First-principles data

Formula  Space group  Functional  Result
ordered Na0.5Li0.5C  Imm2, #44  MACE-MPA-0+D3(BJ) (machine-learned potential)  cell volume 116.8 Å³; number of atoms in the cell 8
LaPtGe2Si  I4mm, #107  DFT (PBEsol)  cell volume (10 atoms) 191.6 Å³
LuRh3Pb2  P-3m1  r2SCAN meta-GGA  cell volume 110.3 Å³; number of formula units Z 1
CsCu3Sc2S5  Cmcm, #63  r2SCAN meta-GGA  cell volume 848.3 Å³; number of atoms in the cell 44
Zr8Co2NiPd  P422  mBEEF  cell volume (Z = 1) 221.0 Å³
half-Heusler LiInGe  -  PET-OMAD-S (machine-learned potential)  cell volume (Z = 4) 249.0 Å³
Al3GaN4  P63mc, #186  DFT (PBEsol)  cell volume 171.0 Å³; number of formula units Z 2
Cs2NbIBr5  I4mm, #107  r2SCAN+rVV10  cell volume (18 atoms) 641.5 Å³; volume per atom 35.64 Å³
Mo3SnS5Se3  P3m1  PBE+D3(BJ)  cell volume (12 atoms) 230.8 Å³; volume per atom 19.23 Å³
Zr2VC2N  P-3m1, #164  r2SCAN meta-GGA  cell volume (Z = 1) 67.99 Å³
PbZnSSe  Cm, #8  MACE-MPA-0 (machine-learned potential)  cell volume (16 atoms) 438.0 Å³
clinohedrite (CaZnSiO4·H2O)  -  DFT (PBEsol)  cell volume (Z = 4) 423.6 Å³
gamma-Si3N4  -  r2SCAN meta-GGA  cell volume (56 atoms) 461.9 Å³
Ta3CoNi2Si3  P3m1, #156  r2SCAN meta-GGA  cell volume 134.7 Å³; number of atoms in the cell 9
RuPtAuCu  Pmm2  PET-OMat-S (machine-learned potential)  cell volume (4 atoms) 59.78 Å³; volume per atom 14.94 Å³
Ba3Zr3Sn2C2  P-4m2, #115  DFT (PBEsol)  cell volume (10 atoms) 248.5 Å³